DFT results

Q: What does r2SCAN+rVV10 give for La6P3TeSe2 (C2/m)?
A: The elastic constant (C44) is 74.4 GPa, the elastic constant (C55) is 34.8 GPa, the elastic constant (C66) is 29.2 GPa, the elastic constant (C15) is 21.5 GPa, the elastic constant (C25) is -11.8 GPa and the elastic constant (C35) is -9.3 GPa.

Task: estimate the r2SCAN result for ThV2O6(SeO3) (Pbcm).
Answer: elastic constant (C44) 44.0 GPa, elastic constant (C55) 38.4 GPa and elastic constant (C66) 17.9 GPa

Q: What does r2SCAN+rVV10 give for C15H9BF2O3 (P-1)?
A: The elastic constant (C24) is -2.1 GPa, the elastic constant (C25) is -2.5 GPa, the elastic constant (C26) is 6.7 GPa, the elastic constant (C34) is -0.6 GPa, the elastic constant (C35) is -7.3 GPa and the elastic constant (C36) is -0.9 GPa.

Task: estimate the r2SCAN+U result for SnMnMgO4 (Imma).
Answer: elastic constant (C44) 86.3 GPa, elastic constant (C55) 72.2 GPa and elastic constant (C66) 42.3 GPa

Q: What does r2SCAN+rVV10 give for MnMgTe2 (P-4m2)?
A: The elastic constant (C11) is 60.1 GPa, the elastic constant (C12) is 25.7 GPa, the elastic constant (C13) is 35.5 GPa, the elastic constant (C33) is 50.7 GPa, the elastic constant (C44) is 17.3 GPa and the elastic constant (C66) is 7.8 GPa.

Q: What does r2SCAN+rVV10 give for NH4La(C2O4)(SO4)·H2O (P21/c)?
A: The elastic constant (C46) is 4.4 GPa.

Q: What does r2SCAN give for ZnMg16Ba2 (R3m)?
A: The elastic constant (C11) is 63.6 GPa, the elastic constant (C12) is 19.9 GPa, the elastic constant (C13) is 13.9 GPa, the elastic constant (C33) is 73.5 GPa, the elastic constant (C44) is 19.1 GPa and the elastic constant (C14) is -0.9 GPa.

Q: What does r2SCAN give for Bi2InTi8 (C2/m)?
A: The elastic constant (C46) is 18.3 GPa.

Q: What does r2SCAN give for GeSiON2 (P21)?
A: The elastic constant (C11) is 218 GPa, the elastic constant (C12) is 38.6 GPa, the elastic constant (C13) is 66.8 GPa, the elastic constant (C22) is 292 GPa, the elastic constant (C23) is 21.0 GPa and the elastic constant (C33) is 183 GPa.

Q: What does r2SCAN+U give for Fe4O5F3 (P1)?
A: The elastic constant (C44) is 75.9 GPa, the elastic constant (C55) is 111 GPa, the elastic constant (C66) is 74.6 GPa, the elastic constant (C14) is -1.9 GPa, the elastic constant (C15) is -41.6 GPa and the elastic constant (C16) is 0.0 GPa.

Q: What does r2SCAN give for cesium niobate (P2_1/c)?
A: The elastic constant (C46) is 2.9 GPa.

Task: estimate the r2SCAN result for Nb12WO33 (C2).
Answer: elastic constant (C46) 2.3 GPa

Task: estimate the r2SCAN result for AlSeO4F (C2/c).
Answer: elastic constant (C44) 34.6 GPa, elastic constant (C55) 78.7 GPa, elastic constant (C66) 46.1 GPa, elastic constant (C15) 10.0 GPa, elastic constant (C25) 14.2 GPa and elastic constant (C35) -1.7 GPa

Q: What does r2SCAN give for Ba3Sb2O6 (P-1)?
A: The elastic constant (C11) is 75.7 GPa, the elastic constant (C12) is 24.6 GPa, the elastic constant (C13) is 36.7 GPa, the elastic constant (C22) is 76.2 GPa, the elastic constant (C23) is 40.6 GPa and the elastic constant (C33) is 54.9 GPa.

Q: What does r2SCAN+rVV10 give for C5H9NS2 (P-1)?
A: The elastic constant (C45) is -0.1 GPa, the elastic constant (C46) is -3.0 GPa and the elastic constant (C56) is -0.8 GPa.

Task: estimate the r2SCAN result for MnN (F-43m).
Answer: elastic constant (C11) 193 GPa, elastic constant (C12) 139 GPa and elastic constant (C44) 48.8 GPa